Formula	Space group	Method	Average volume per atom [Å3/atom]
Y3Se4	I4/mmm	r2SCAN+rVV10	26.4